Simulation summary

hexagonal perovskite Ba3MgRu2O9 by r2SCAN -> vibrational free energy (50 K) 58 meV/atom, vibrational free energy (100 K) 56 meV/atom, vibrational free energy (200 K) 45 meV/atom, vibrational free energy (298 K) 25 meV/atom, vibrational free energy (600 K) -72 meV/atom, vibrational free energy (1000 K) -257 meV/atom
Ag4TeO5 [I4/m] by r2SCAN -> vibrational free energy (50 K) 47 meV/atom, vibrational free energy (100 K) 42 meV/atom, vibrational free energy (200 K) 24 meV/atom, vibrational free energy (298 K) -3 meV/atom, vibrational free energy (600 K) -125 meV/atom, vibrational free energy (1000 K) -345 meV/atom
Ag2GeO3 [Cmc21] by r2SCAN -> vibrational free energy (50 K) 53 meV/atom, vibrational free energy (100 K) 48 meV/atom, vibrational free energy (200 K) 30 meV/atom, vibrational free energy (298 K) 3 meV/atom, vibrational free energy (600 K) -117 meV/atom, vibrational free energy (1000 K) -333 meV/atom
Na4Li5(BO3)3 [C2/c] by r2SCAN -> vibrational free energy (50 K) 87 meV/atom, vibrational free energy (100 K) 86 meV/atom, vibrational free energy (200 K) 78 meV/atom, vibrational free energy (298 K) 64 meV/atom, vibrational free energy (600 K) -11 meV/atom, vibrational free energy (1000 K) -163 meV/atom